DFT results

Within r2SCAN meta-GGA, Co3Cu2Ga8 (Cmmm) is found to have a computed band gap of 0.00 eV.
Within r2SCAN meta-GGA, Cu2ScO4 (C2/c, no. 15) (at T = 300 K) is found to have a frequency below which heat is carried (50%) of 88 cm-1 and a frequency below which heat is carried (90%) of 200 cm-1.
Within SevenNet-0 (machine-learned potential), BaCdPt2In (F222) is found to have a volume of 24.6 Å³/atom.
Within optB88-vdW, TiTa2V3N6 (P3m1) is found to have a density of states within about 0.4 eV of the Fermi level of 0.360 states/eV per atom.
Pm-3m TmAu (111) deposited on F-43m CuI (111)A, fit 2 was studied in r2SCAN+rVV10 (remark: this method failed a lab check: work of separation), where its work of separation equals 1.66 J/m².
Within r2SCAN meta-GGA, Y2Rh3Al9 (Cmcm, no. 63) is found to have a mean Bader charge (Y) of 1.53 e, a mean Bader charge (Rh) of -4.27 e and a mean Bader charge (Al) of 1.08 e.
Within HSE06 hybrid DFT, Sb4B2O9 (Pmmn, no. 59) is found to have a volume of 22.5 Å³/atom.
The neutral point defect V_Co in Fe4CoAl2 (R-3m, no. 166) (Co-rich growth conditions) was studied in r2SCAN meta-GGA, where its unrelaxed formation energy equals 1.57 eV and its change of net moment equals -0.8 μB.
Within r2SCAN+U, Ba4SrU3O12 (C2, no. 5) is found to have an energy above hull of 0.0 meV/atom and a density of 7.35 g/cm³.
Ac2BrF5 (Immm, no. 71) was studied in r2SCAN meta-GGA, where its electron mass (along c) equals 0.39 m_e, its electron mass (along a) equals 0.41 m_e and its electron mass (along b) equals 0.60 m_e.
ordered SrIn1.5Ga0.5 (Cm, no. 8) was studied in r2SCAN meta-GGA, where its interband ε2 (0.5 eV) equals 30, its interband ε2 (0.75 eV) equals 28, its interband ε2 (1 eV) equals 30, its interband ε2 (1.25 eV) equals 26, its interband ε2 (1.5 eV) equals 26 and its interband ε2 (2 eV) equals 32.
Within r2SCAN meta-GGA, CoMgSb (F-43m, no. 216) is found to have a formation energy of -0.11 eV/atom.